Computed values

HSE06 gives Co5PdSe8 [F-43m] a computed single-spin-channel band gap of 1.13 eV.

r2SCAN + SOC gives tetragonal NbMn2Al5 [I4/mmm, #139] a Nb orbital magnetic moment (spin quantization axis along c) of -0.007 Bohr magnetons and a Nb orbital magnetic moment (spin quantization axis along a) of -0.007 Bohr magnetons.

r2SCAN predicts that rhombohedral Ga2Al5 [R-3m, #166] has a ⟨V_Bader⟩(Ga) of 18.7 Å3 and a ⟨V_Bader⟩(Al) of 15.9 Å3.

r2SCAN+rVV10 predicts that Pnma Pt3Ge2(100) on P42/mnm TaO2(100) has an interface separation energy of 1.64 J/m², a shortest nearest-neighbour distance across the interface of 2.27 Å and a ΔΦ (Pt3Ge2 relative to TaO2) of 0.61 eV.

r2SCAN gives cubic V6PdPt [Pm-3, #200] a L* (CIELAB colour) of 86, a CIELAB red-green coordinate a* of -1, a colour coordinate b* of 5 and a C* value in CIELAB color space of 6.

HSE06 gives triclinic AuS2Cl2 [P-1, #2] a computed direct band gap of 1.55 eV, a computed fundamental gap including spin–orbit effects of 1.50 eV and a computed smallest direct gap including spin–orbit coupling (SOC) of 1.57 eV.

r2SCAN+rVV10 with HSE06 band edges predicts that an Ag3Sn(100)/Pr2O2Se(01-11) stack (remark: this method failed a lab check: a barrier's change between two metals on one substrate; 4f levels left out) has an n-type Schottky barrier height of 1.18 eV and a p-type Schottky barrier height of 1.82 eV.

LDA predicts that trigonal VTe2 [P-3m1, #164] (remark: doubtful; without LO-TO splitting) has a maximum zone-center phonon frequency (no LO-TO splitting) of 298 cm-1.

r2SCAN+rVV10 with HSE06 band edges gives HgCdTe2(001) [zincblende (100)] on SnSe2(0001) an Ev(HgCdTe2) - Ev(SnSe2) of 1.17 eV and an Ec(HgCdTe2) - Ec(SnSe2) of 0.331 eV.

r2SCAN+U predicts that trigonal HfV4O6 [P-31m, #162] has a mean atomic volume of 10.8 A^3/atom.

r2SCAN gives the (100) facet of tetragonal NbSn2 [I4/mmm, #139] (film 3.6 angstroms in thickness) a D(E) averaged from about 0.2 eV below to about 0.2 eV above EF of 1.189 states/eV per atom.

r2SCAN predicts that rhombohedral Ba2BiSbO6 [R-3, #148] (+1% (0001) biaxial strain) has a frequency of the lowest Γ-point optical mode (negative values denote imaginary frequencies) of 52.91 cm-1, a ⟨ε∞⟩ of 4.927, a zero-frequency electronic refractive index (directional average) of 2.220 and a birefringence (ne − no) of -0.049.

r2SCAN gives cubic TiMnRuRh [F-43m, #216] a R(450 nm) of 57 %, a R(550 nm) of 58 %, a R(633 nm) of 57 % and a R(650 nm) of 56 %.

PET-OMat-S (machine-learned potential) predicts that trigonal CrHfAs2 [P-3m1, #164] (-2% (0001) biaxial strain) has a mean atomic volume of 18.1 A^3/atom.

r2SCAN gives Sc4RuSb [P21/m] a ⟨q_Bader⟩(Sc) of 1.22 e, a ⟨q_Bader⟩(Ru) of -2.83 e and a ⟨q_Bader⟩(Sb) of -2.06 e.

r2SCAN gives monoclinic Mg4RhGa [C2/c, #15] a Rh 4d orbital occupancy per atom of 9.0, a centroid of the occupied Rh 4d PDOS (EF = 0) of -2.14 eV, a Ga 4s orbital occupancy per atom of 1.7, a centroid of the occupied Ga 4s PDOS (EF = 0) of -6.17 eV, a Ga 4p orbital occupancy per atom of 3.5 and a centroid of the occupied Ga 4p PDOS (EF = 0) of -2.26 eV.

r2SCAN+rVV10 shifted to the HSE06 gap predicts that trigonal Rb2LiRuCl6 [P-3m1, #164] has a computed onset–gap separation (E_onset − E_gap) of 0.13 eV, an E_onset (direct absorption, α = 10/μm) of 4.17 eV, an absorption coefficient at 589 nm from direct transitions of 0.087 per μm and an ideal solar conversion efficiency of a 0.5 micron thick PV cell without phonon-assisted absorption of 10.6 %.

r2SCAN gives monoclinic Y2Ti4Cu3N3 [C2/c, #15] a zz component of the Y electric-field-gradient tensor in its principal axis system of 3.56 ×10²¹ V/m² and an Y quadrupolar asymmetry parameter ηQ of 0.25.

MS0 predicts that the (11-20) facet of trigonal PbCdSnS3 [P3m1, #156] (film 8.1 angstroms in thickness) has a surface electron affinity χ of 3.24 eV.

r2SCAN predicts that tetragonal Sr2AgZn3Sn4 [P-4m2, #115] has an imaginary part of the interband dielectric function at 0.5 eV of 59, an imaginary part of the interband dielectric function at 0.75 eV of 26, an imaginary part of the interband dielectric function at 1 eV of 17, an imaginary part of the interband dielectric function at 1.25 eV of 14, an imaginary part of the interband dielectric function at 1.5 eV of 17 and an imaginary part of the interband dielectric function at 2 eV of 20.

r2SCAN gives triclinic BaMgZn2F8 [P-1, #2] a ratio of bulk to shear moduli (K/G) of 2.19, a speed of longitudinal sound waves of 4.50 km s⁻¹, a transverse sound velocity of 2.40 km s⁻¹, a mean sound velocity vm of 2.68 km s⁻¹, a Debye temperature TD of 330 K and a minimum lattice contribution to the thermal conductivity of 0.89 W/mK.

r2SCAN gives NbVIr2Sn2 [Pm] a ΔHf of -0.51 eV atom⁻¹.

HSE06 gives a neutral Sr-on-Ag antisite in Ba2SrAg2 [P4/mbm] (30-atom cell, from the pure elements) (remark: doubtful: it includes the strain energy of another functional's geometry) an E_form of 1.96 eV.

r2SCAN gives Fe3GaC [R-3m] a maximum local moment m_max of 2.29 Bohr magnetons, a net magnetization of 0.00 T, a magnitude of the spin polarization at the Fermi level of 0.00 % and an energy of the lowest non-ferromagnetic order relative to the ferromagnetic state of -117 meV per magnetic atom.

r2SCAN with HSE06 band edges predicts that the H interstitial (H_i) in orthorhombic Al2Mo3O12 has an emission linewidth at 300 K for hole capture by the 0 charge state of 0.76 eV.

r2SCAN shifted to the HSE06 gap gives Tb4GaSbS9 [Aea2] a long-wavelength limit of the optical refractive index n∞ of 2.65, a high-frequency relative permittivity of 7.04, an optical constant n at 589 nm of 2.84, a birefringence in the long-wavelength limit of 0.120, a double refraction for 589 nm light of 0.159 and an Abbe value of 11.

r2SCAN predicts that ZnBe3O4 [I-42m] has a ΔHf of -2.56 eV atom⁻¹.

r2SCAN gives tetragonal ScGa2Si [P4/mmm, #123] a Sc 3d orbital occupancy per atom of 2.1, a centroid of the occupied Sc 3d PDOS (EF = 0) of -2.73 eV, a Ga 4s orbital occupancy per atom of 1.1, a centroid of the occupied Ga 4s PDOS (EF = 0) of -6.56 eV, a Ga 4p orbital occupancy per atom of 2.1 and a centroid of the occupied Ga 4p PDOS (EF = 0) of -4.34 eV.

r2SCAN gives a neutral Se vacancy in Bi2Cu2O2SeS [P4mm] (Se-rich) a ΔEf without atomic relaxation of 3.09 eV and a total magnetic moment change ΔM of 0.0 Bohr magnetons.

HSE06 gives triclinic ZnWO4 [P-1, #2] a computed band gap Eg of 4.32 eV.

PET-MAD-S 1.6 (machine-learned potential) predicts that a neutral Pd vacancy defect (Vac_Pd) in cubic SrPd4Ag [F-43m, #216] (24-atom supercell, elemental reference states) has an E_form of 1.39 eV.

PBEsol predicts that tetragonal YCo2Ge2 [I4/mmm, #139] has an out-of-plane (c-axis) ρλ product of 10.27 10⁻¹⁶ Ω m².